DFT results

compound & symmetry & functional & remark & total magnetic moment per formula unit [μB] \\
\hline
KYCoO3 & Imm2 & DFT (r2SCAN) & another spin order may be lower & 1.00 \\
tetragonal BaPo$_{2}$ & P4$_{2}$/mnm & rev-vdW-DF2 & - & 0.00 \\
monoclinic Cu$_{2}$IrO$_{4}$ & P2/m & r2SCAN+rVV10 & - & 0.00 \\
orthorhombic ScSi$_{3}$ & Cmcm & DFT (r2SCAN) & - & 0.00 \\
CuCo2Ni & P4/mmm & DFT (PBEsol) & another spin order may be lower & 3.88 \\
orthorhombic silver chromate & - & r2SCAN+rVV10 & - & 0.00 \\
tetragonal NaBa$_{4}$Cu$_{3}$S$_{4}$F$_{4}$ & P$\bar{4}$2m & hybrid DFT (HSE06) & - & 0.00 \\
tetragonal BaHfV$_{2}$O$_{8}$ & I$\bar{4}$ & DFT (r2SCAN) & - & 0.00 \\
chalcopyrite zinc silicon phosphide & - & HSE06+D3 & - & 0.00 \\
rhombohedral gallium telluride & R$\bar{3}$m & r2SCAN+D4 & - & 0.00 \\
orthorhombic Zr$_{2}$Rh & Cmcm & DFT (r2SCAN) & - & 0.15 \\
chalcopyrite AgFeSe$_{2}$ & I$\bar{4}$2d & hybrid DFT (HSE06) & in its own antiferromagnetic order & 0.00 \\